| Formula | Space group | Case | Theory | Remark | Result |
|---|---|---|---|---|---|
| Sc4GeCBi | Cmcm | - | r²SCAN | - | reflectivity for light of wavelength 450 nm 42 %; reflectivity for light of wavelength 550 nm 45 %; reflectivity for light of wavelength 633 nm 43 %; reflectivity for light of wavelength 650 nm 43 % |
| lanthanum yttrium oxide (La3YO6) | Ia-3 | - | r²SCAN | - | highest phonon frequency ω_max 551 cm-1; frequency of the uppermost LO branch as q → 0 551 cm-1; DOS-weighted average phonon frequency ωav 268 cm-1; Debye temp. (from avg. phonon frequency) 513 K; largest phonon band gap 76 cm-1; phonon zero-point energy EZP 49.8 meV per atom |
| ordered Mg0.25Cd0.25Hg0.5S | Cm | - | MACE-MPA-0 (machine-learned potential) | - | E_form -0.6 eV atom⁻¹ |
| copper indium gallium germanide (CuIn3Ga3Ge2) | P-62m | - | r²SCAN | - | optical dielectric constant (real part, 633 nm) -39; dielectric loss factor ε″ at 633 nm wavelength 33 |
| BaMg2AgIn intermetallic | I4mm | - | r²SCAN | - | E_form -0.3 eV atom⁻¹ |
| a-Ge–As–Se (31 at.% Ge, 38 at.% As and 31 at.% Se) | - | - | r²SCAN+rVV10 | a learned potential made the glass | dielectric constant (electronic part) 12.1; static permittivity εs 16.6 |
| scandium zirconium arsenide (Sc3ZrAs4) | Cmmm | - | r²SCAN | - | Vzz at the Zr nucleus 0.77 ×10²¹ V/m²; EFG asymmetry (Zr) 0.34; size of the Zr NMR quadrupolar coupling CQ 3.29 MHz; highest nuclear quadrupole resonance frequency of zirconium 0.964 MHz |
| strontium magnesium oxide (SrMgO4) | C2 | +1.5% biaxial strain in the (100) plane, other dimensions held | r²SCAN | - | photon energy at which the absorption coefficient reaches 10 μm⁻¹ 3.993 eV; spectral reflectance at 589 nm 8.718 %; refractive index n (λ = 589 nm) 1.838; extinction coefficient κ (λ = 589 nm) 0.000; refractive index n (λ = 193 nm) 1.999; extinction coefficient κ (λ = 193 nm) 0.150 |
| aluminum vanadium bromide (Al2VBr8) | C2/c | - | HSE | - | calculated Eg 4.3 eV |
| mercury zinc sulfide (Hg2ZnS3) | P3m1 | - | r²SCAN | - | stiffness coefficient c11 87.0 GPa; stiffness coefficient c12 46.6 GPa; stiffness coefficient c13 47.8 GPa; stiffness coefficient c33 114 GPa; stiffness coefficient c44 16.2 GPa; stiffness coefficient c14 -7.5 GPa |
| In5I5Br | C2/m | - | r²SCAN+rVV10 | - | average volume of indium atoms by Bader partitioning 28.9 Å3; average volume of iodine atoms by Bader partitioning 48.9 Å3; average volume of bromine atoms by Bader partitioning 37.2 Å3 |
| plutonium ruthenium platinum silicide (Pu2RuPt3Si4) | P-4m2 | - | r²SCAN | - | highest nuclear quadrupole resonance frequency of ruthenium 12.8 MHz |